First-principles data

## Rb4CdSi2O7 (#2)
DFT-r2SCAN results
hole mass mh at 4 degrees from [011]: 4.6 m0
hole effective mass mh* at 20° from the (100) normal: 15 m0

## Rb2NiOsO6 (#164)
r²SCAN+U results
modulus of the Ni atomic spin moment with SO coupling: 1.57 μB

## SrCuAs2 (#129)
DFT-r2SCAN results
ε″ (interband, 0.5 eV): 39
ε″ (interband, 0.75 eV): 19
ε″ (interband, 1 eV): 18
ε″ (interband, 1.25 eV): 6.3
ε″ (interband, 1.5 eV): 3.0
ε″ (interband, 2 eV): 1.7

## FeAl3 (#136), calculated at 300 K
DFT-r2SCAN results
κ_lat: 8.8 W/(m·K)
lattice contribution to thermal conductivity in the isotopically pure limit: 8.8 W/(m·K)
lattice contribution to the thermal conductivity with 100 nm grains: 5.6 W/(m·K)
lattice thermal diffusivity αL: 3.8 mm²/s
CV/V: 2.32 MJ/(m³ K)
specific-heat-weighted anharmonic phonon linewidth in percent of frequency: 1.2
lab value: FeAl3 (C2/m): thermal conductivity 7.95 W/(m K) (thin reaction layer between steel and cast Al)

## BaSr2Al2P4 (#12)
r²SCAN+rVV10 results
first-neighbor distance r(Al–P): 2.30 angstrom
first-neighbor distance r(Sr–P): 3.12 angstrom
first-neighbor distance r(Ba–P): 3.20 angstrom

## Ac2O3 (#164)
DFT-r2SCAN results
static relative permittivity: 24.1

## La2SnAs (#63)
r²SCAN+rVV10 results
ε″ (interband, 3 eV): 12
ε″ (interband, 5 eV): 7.7

## Ca4Au9Al13 (P-6m2)
DFT-r2SCAN results
ε″ (interband, 3 eV): 13
ε″ (interband, 5 eV): 5.0

## AgPdO2 (#10), valence-band holes
HSE06 + spin-orbit coupling results
Seebeck coefficient (1e+18 cm⁻³ doping, 600 K): 711 μV/K
Seebeck coefficient (1e+19 cm⁻³ doping, 600 K): 512 μV/K
Seebeck coefficient (1e+20 cm⁻³ doping, 600 K): 317 μV/K
Seebeck coefficient (1e+21 cm⁻³ doping, 600 K): 138 μV/K

## I4/mmm In(101) on Fdd2 Y3Ge5(001)
r²SCAN+rVV10 results
ideal work of separation (W_sep): 1.35 J m-2
shortest interfacial contact distance: 2.73 angstrom
CPD: -0.48 eV

## KMnFe2Br8 (P1)
r²SCAN+U+rVV10 results
first-neighbor distance r(Fe–Br): 2.32 angstrom
first-neighbor distance r(Mn–Br): 2.58 angstrom
first-neighbor distance r(K–Br): 3.22 angstrom

## SrZn2Sb2 (#164), hydrogen interstitial, defect formation energy minimized over growth conditions
r²SCAN+rVV10 with HSE06 band edges results
E_f(q = +1, EF = E_VBM): 1.48 eV
E_f(q = 0, EF = E_VBM): 1.42 eV
E_f(q = -1, EF = E_VBM): 1.43 eV

## SrLa2Pt9 (R-3m)
DFT-r2SCAN results
real part ε1 of the complex permittivity for 633 nm light: -4.2
imaginary part of the relative permittivity at 633 nm: 23

## MnRh2IrO8 (Cmmm)
r²SCAN+U results
DOS(EF) (with SOC): 0.38 per eV per atom

## Sr3Fe2N4 (Pnna)
DFT-r2SCAN results
ΔEf: -0.70 eV/atom

## RbTlCdSe2 (#12)
r²SCAN+rVV10 results
volume: 32.5 Å3/atom

## CaRh2GaP (I4mm)
DFT-r2SCAN results
Rh 4d electron count per atom (filled states): 8.4
occupied Rh 4d band center relative to the Fermi level: -3.12 eV
Ga 4s electron count per atom (filled states): 1.3
occupied Ga 4s band center relative to the Fermi level: -6.76 eV
Ga 4p electron count per atom (filled states): 2.3
occupied Ga 4p band center relative to the Fermi level: -3.27 eV

## Cu6Sn (#166), +1.5% (10-10) biaxial strain
AM05 results
DOS near EF (about ±0.2 eV): 0.298 states/eV per atom

## Ti4N5 (#2)
DFT-r2SCAN results
ΔEf: -1.70 eV/atom

## AgVI3 (#148)
DFT-r2SCAN results
bulk modulus B: 17 GPa

## AgMnSnS4 (#74), calculated at 300 K
DFT-r2SCAN results
third- to second-order force ratio F3/F2 in percent at classical thermal displacements: 20
percent of heat-carrying phonon scattering due to four-phonon processes: 9
coherence contribution to lattice thermal conductivity in percent: 9

## MgGa (#221)
MS-PBEl results
DOS near EF (about ±0.2 eV): 0.345 states/eV per atom
Fermi-surface average of vF: 15.00 10⁵ m/s

## Ca3Y (#129)
DFT-r2SCAN results
ΔEf: 0.04 eV/atom

## Na3Sr2UTe6 (C2/m)
r²SCAN+rVV10 results
E(VB) − E(VB−1) in the spin channel of the valence-band maximum: 0.00 eV

## YIr2B2 (#70)
HISS+SOC results
computed band-gap energy: 0.00 eV

## amarantite Fe2O(SO4)2·7H2O
r²SCAN+U+rVV10 results
hole effective density of states (Nv) at room temperature: 2.7e+20 cm^-3
E(VB) − E(VB−1) in the spin channel of the valence-band maximum: 0.01 eV
energy spacing ΔE between the α- and β-spin valence-band tops: 0.11 eV

## Gd3AlO (P-4m2), at 3 GPa
DFT-PBEsol results
DOS near EF (about ±0.4 eV): 0.917 states/eV per atom
maximum site-projected spin moment: 6.908 μB

## YAuIn2 (Cmcm)
DFT-r2SCAN results
In 5p electron count per atom (filled states): 2.3
occupied In 5p band center relative to the Fermi level: -3.36 eV

## Ti2Ta2In (#139)
DFT-r2SCAN results
net magnetic moment μ: 0.00 Bohr magnetons per atom

## MnAlO3 (#62)
DFT-HSE06 results
remark: the magnetic order is undecided
net magnetic moment μ: 0.00 Bohr magnetons per atom

## ZnAlAsSe (11-20) surface (#160), top layer ZnAlAsSe, then ZnAlAsSe
DFT-r2SCAN results
direction-averaged surface stress (tensile positive): 0.4 N/m

## La4IrTe3 (#65)
r²SCAN+rVV10 results
mean imaginary part of the interband dielectric function from 800 to 2500 nm: 10